DFT results

Task: estimate the rev-vdW-DF2 result for Cu₃SSe₂ (#129).
Answer: cell volume (Z = 2) 218.5 Å³ and volume per atom 18.21 Å³

Task: estimate the DFT (PBEsol) result for Cd3HgS4 (Amm2).
Answer: cell volume 399.8 Å³, number of atoms in the cell 16 and volume per atom 24.99 Å³

Q: What does PET-MAD-S 1.6 (machine-learned potential) give for Li₂CuAlAs₂ (#160)?
A: The cell volume (hexagonal axes, 18 atoms) is 317.2 Å³ and the volume per atom is 17.62 Å³.

Task: estimate the DFT (r2SCAN) result for La₂FeAs₄ (#4).
Answer: cell volume 334.5 Å³ and number of atoms in the cell 14

Task: estimate the PET-OMAD-S (machine-learned potential) result for anhydrite (CaSO4) (Cmcm).
Answer: cell volume 303.2 Å³, number of formula units Z 4 and volume per atom 12.63 Å³

Q: What does DFT (r2SCAN) give for Zr₆GeAs₃P₂ (#12)?
A: The cell volume (24 atoms) is 474.0 Å³ and the volume per atom is 19.75 Å³.

Task: estimate the hybrid DFT (HSE06) result for HfTiGe4 (Amm2).
Answer: cell volume (12 atoms) 202.3 Å³

Q: What does r2SCAN+rVV10 give for Li₂CdCl₄ (#5)?
A: The cell volume (Z = 4) is 610.1 Å³.

Task: estimate the DFT (PBEsol) result for Sn₂SiGeTe₈ (#47).
Answer: cell volume 379.8 Å³ and number of formula units Z 1

Task: estimate the DFT (r2SCAN) result for hauerite (MnS₂) (#205).
Answer: cell volume (12 atoms) 222.1 Å³ and volume per atom 18.51 Å³

Task: estimate the DFT (r2SCAN) result for LuHfO₃F (#2).
Answer: cell volume (12 atoms) 147.6 Å³ and volume per atom 12.30 Å³

Q: What does DFT (PBEsol) give for Al₃As₂Sb (#156)?
A: The cell volume is 149.8 Å³ and the number of atoms in the cell is 6.

Q: What does DFT (r2SCAN) give for Cs5Cd4As2Te2Br3 (P4/mmm)?
A: The cell volume (16 atoms) is 583.7 Å³ and the volume per atom is 36.48 Å³.

Task: estimate the r2SCAN+rVV10 result for Hg₃InAs₃Se₉ (#23).
Answer: cell volume (128 atoms) 3916 Å³

Q: What does DFT (LDA) give for Cu (Fm-3m)?
A: The cell volume is 43.45 Å³, the number of atoms in the cell is 4 and the volume per atom is 10.86 Å³.

Q: What does r2SCAN+rVV10 give for InPaO₄ (#141)?
A: The cell volume is 295.4 Å³, the number of atoms in the cell is 24 and the volume per atom is 12.31 Å³.

Task: estimate the DFT (r2SCAN) result for Pd₄Co₃CuO₈ (#166).
Answer: cell volume (hexagonal axes, 48 atoms) 501.9 Å³

Task: estimate the mBEEF result for wurtzite BP.
Answer: cell volume (4 atoms) 46.05 Å³

Q: What does DFT (r2SCAN) give for Y3PS2 (Immm)?
A: The cell volume is 260.8 Å³, the number of atoms in the cell is 12 and the volume per atom is 21.73 Å³.

Q: What does PET-OMat-S (machine-learned potential) give for Zn₈S₅Se₃ (#156)?
A: The cell volume is 343.2 Å³, the number of formula units Z is 1 and the volume per atom is 21.45 Å³.

Q: What does DFT (PBEsol) give for MgBeSe2 (Pmc21)?
A: The cell volume is 169.7 Å³ and the number of formula units Z is 2.

Task: estimate the hybrid DFT (HSE06) result for Pb₂SeTe (#25).
Answer: cell volume 130.5 Å³, number of formula units Z 1 and volume per atom 32.61 Å³

Q: What does DFT (PBEsol) give for GeSi₂ (#164)?
A: The cell volume (Z = 2) is 125.0 Å³ and the volume per atom is 20.83 Å³.

Task: estimate the DFT (r2SCAN) result for MgAl₂Si₂ (#137).
Answer: cell volume (Z = 8) 854.4 Å³

Q: What does DFT (PBEsol) give for Zr₂TiCu₃ (#123)?
A: The cell volume (Z = 1) is 94.71 Å³.

Task: estimate the EAM (force field) result for TiNi₅Cu₂ (#139).
Answer: cell volume (Z = 2) 187.9 Å³ and volume per atom 11.74 Å³

Q: What does PET-OMat-S (machine-learned potential) give for LaCoGa₃ (#107)?
A: The cell volume (Z = 2) is 191.6 Å³.

Q: What does DFT (r2SCAN) give for Rb2LiCuO2 (I4/mmm)?
A: The cell volume is 248.2 Å³ and the number of atoms in the cell is 12.

Task: estimate the DFT (PBEsol) result for Y2Pt2Sn (P4/mbm).
Answer: cell volume (Z = 2) 213.4 Å³

Q: What does PET-OMat-S (machine-learned potential) give for PdAlSn (#160)?
A: The cell volume (hexagonal axes, Z = 3) is 172.2 Å³.

Q: What does DFT (r2SCAN) give for YPd₄Au₂ (#139)?
A: The cell volume is 247.1 Å³ and the number of formula units Z is 2.

Q: What does DFT (PBEsol) give for Mo6AlSn (Pm-3)?
A: The cell volume (8 atoms) is 124.9 Å³.